1. Na2BSO4F3 [P-1, No. 2]: r²SCAN shifted to the HSE06 gap refractive index at 589 nm (at 53° from a) 1.46, refractive index at 589 nm (at 29° from b) 1.46, refractive index at 589 nm (at 24° from c) 1.47
2. CaAcPTe [R3m, No. 160]: r²SCAN+rVV10 shifted to the HSE06 gap refractive index at 589 nm (across c) 3.44, refractive index at 589 nm (along c) 3.29
3. Tl2CuCl2F2 [Cmce]: r²SCAN+rVV10 shifted to the HSE06 gap refractive index at 589 nm (along a) 2.28, refractive index at 589 nm (along b) 2.03, refractive index at 589 nm (along c) 2.03
4. RbSbF6 [R-3, No. 148]: r²SCAN shifted to the HSE06 gap refractive index at 589 nm (across c) 1.43, refractive index at 589 nm (along c) 1.44